{"compound": "InGaAl8As4P6", "space_group": "Pm", "method": "HSE06", "cell volume V [Å³]": 437.2, "number of formula units Z": 1}
{"compound": "wurtzite copper iodide", "space_group": "P63mc, hexagonal", "method": "GFN1-xTB (tight binding)", "volume of the conventional unit cell [Å³]": 118.9, "number of atoms in the cell": 4}
{"compound": "cubic Te (tellurium)", "space_group": "Pm-3m, cubic", "method": "r2SCAN+rVV10", "volume of the unit cell [Å³]": 32.00, "number of atoms in the cell": 1}
{"compound": "monoclinic InS (indium monosulfide)", "space_group": "C2/m, monoclinic", "method": "PET-OMat-S+D3(BJ) (machine-learned potential)", "cell volume V (8 atoms) [Å³]": 179.6, "volume per atom [Å³]": 22.44}
{"compound": "C7H5NO5Pb", "space_group": "P21/c", "method": "r2SCAN+rVV10", "volume of the unit cell [Å³]": 776.7, "number of formula units Z": 4}
{"compound": "triclinic NiWB2O7", "space_group": "P1, triclinic", "method": "r2SCAN+U", "unit cell volume (11 atoms) [Å³]": 102.3}
{"compound": "GeZrO3", "space_group": "Pnma", "method": "MACE-MPA-0 (machine-learned potential)", "conventional cell volume (20 atoms) [Å³]": 258.9, "volume per atom [Å³]": 12.94}
{"compound": "YbCo2Ge2", "space_group": "I4/mmm", "method": "HSE06", "conventional cell volume (Z = 2) [Å³]": 157.6}